Task: estimate the r2SCAN meta-GGA result for TaCu3Po4 (P-43m).
Answer: unit cell volume (Z = 1) 226.5 Å³ and volume per atom 28.31 Å³

Task: estimate the PET-OMAD-S (machine-learned potential) result for Cu4ZnHgSn2Se6Te2 (Cm).
Answer: unit cell volume (32 atoms) 788.9 Å³

Task: estimate the r²SCAN+rVV10 result for RbKCl2 (R-3m).
Answer: unit cell volume (hexagonal axes) 391.1 Å³ and number of formula units Z 3

Q: What does r2SCAN meta-GGA give for Mn2Ga3 (P4/m)?
A: The volume of the conventional unit cell (10 atoms) is 144.6 Å³.

Task: estimate the SevenNet-l3i5 (machine-learned potential) result for Hf2NbVN2 (Pm).
Answer: cell volume V (Z = 1) 82.60 Å³

Q: What does vdW-DF2 give for PtZr3S6Se2 (R-3m)?
A: The unit cell volume (hexagonal axes) is 907.7 Å³ and the number of atoms in the cell is 36.

Q: What does WC give for Li2GaAlO4 (I-4)?
A: The volume of the unit cell is 170.0 Å³ and the number of formula units Z is 2.

Task: estimate the r2SCAN meta-GGA result for Ti3Mn2Al3 (Immm).
Answer: volume of the conventional unit cell (Z = 2) 245.1 Å³ and volume per atom 15.32 Å³

Task: estimate the DFT (PBEsol) result for MgZn4Se5 (I-4m2).
Answer: conventional cell volume 461.5 Å³ and number of atoms in the cell 20

Q: What does DFT (PBEsol) give for BaPtWO6 (P312)?
A: The unit-cell volume is 136.3 Å³ and the number of atoms in the cell is 9.

Q: What does r2SCAN meta-GGA give for Ni5MgAs (P4/mmm)?
A: The cell volume (7 atoms) is 86.12 Å³.

Q: What does r2SCAN meta-GGA give for In4TeSe5 (P1)?
A: The volume of the conventional unit cell is 283.6 Å³, the number of formula units Z is 1 and the volume per atom is 28.36 Å³.

Q: What does MACE-MPA-0 (machine-learned potential) give for MgY2S3 (I4/mmm)?
A: The volume of the conventional unit cell is 245.3 Å³, the number of atoms in the cell is 12 and the volume per atom is 20.44 Å³.

Task: estimate the r2SCAN meta-GGA result for AgGa2S3Br (Cm).
Answer: conventional cell volume (Z = 2) 334.3 Å³ and volume per atom 23.88 Å³

Task: estimate the r2SCAN meta-GGA result for TaAg (C2/m).
Answer: volume of the unit cell 69.14 Å³, number of formula units Z 2 and volume per atom 17.28 Å³

Q: What does PET-OMAD-S+D3(BJ) (machine-learned potential) give for Te-I (remark: doubtful)?
A: The cell volume V (3 atoms) is 89.13 Å³.

Q: What does r²SCAN+rVV10 give for NaPaN2 (R-3m)?
A: The volume of the conventional unit cell (hexagonal axes, Z = 3) is 184.1 Å³.

Task: estimate the DFT (PBEsol) result for lacunar spinel Ti4GaS8.
Answer: volume of the conventional unit cell 952.3 Å³ and number of formula units Z 4

Task: estimate the r²SCAN+rVV10 result for InSbTe2 (R3m).
Answer: conventional cell volume (hexagonal axes) 392.6 Å³ and number of atoms in the cell 12

Task: estimate the r²SCAN+D3(BJ)-ATM result for Mg4La4BiAs3O2 (Amm2).
Answer: volume of the conventional unit cell (Z = 2) 593.8 Å³

Q: What does r2SCAN meta-GGA give for Ba2YNbO6 (I4/m)?
A: The cell volume is 301.8 Å³ and the number of formula units Z is 2.

Task: estimate the rVV10 result for MnCoCd2 (P4/mmm).
Answer: volume of the conventional unit cell (4 atoms) 66.24 Å³ and volume per atom 16.56 Å³

Task: estimate the HSE06 hybrid DFT result for K3AgMg4(AsO4)2(PO4)2·4H2O (P1).
Answer: unit-cell volume 462.4 Å³ and number of formula units Z 1

Task: estimate the PET-MAD-S 1.6 (machine-learned potential) result for Mg2Rh6C (Fm-3m).
Answer: unit cell volume (36 atoms) 484.8 Å³

Task: estimate the r2SCAN meta-GGA result for DyCuS2 (R-3m).
Answer: unit cell volume (hexagonal axes) 303.7 Å³ and number of formula units Z 3

Q: What does r²SCANh give for Cu16Cd8GeSi7Se24S8 (Cm)?
A: The cell volume V is 2762 Å³ and the number of atoms in the cell is 128.

Task: estimate the PET-OMat-S (machine-learned potential) result for MoPd3 (I4/mmm).
Answer: unit cell volume 120.6 Å³ and number of atoms in the cell 8

Q: What does PET-OMat-S (machine-learned potential) give for ZrSiC2 (P63mc)?
A: The unit cell volume (8 atoms) is 108.5 Å³.

Task: estimate the r2SCAN meta-GGA result for MgZr3N4 (I4/mmm).
Answer: cell volume V 186.7 Å³ and number of atoms in the cell 16

Task: estimate the r2SCAN meta-GGA result for Mg2NBr (R-3m).
Answer: unit cell volume (hexagonal axes, 12 atoms) 183.0 Å³

Q: What does HSE06 hybrid DFT give for SrCaPd2O6 (Amm2)?
A: The volume of the unit cell is 232.2 Å³, the number of formula units Z is 2 and the volume per atom is 11.61 Å³.

Task: estimate the DFT-LDA result for K2MgCl2I2 (I4/mmm).
Answer: unit cell volume 409.1 Å³ and number of atoms in the cell 14